Simulation summary

According to r2SCAN+U, monoclinic Cu12Mo3O36S5 (No. 6) has a mean atomic volume of 12.0 Å³ per atom.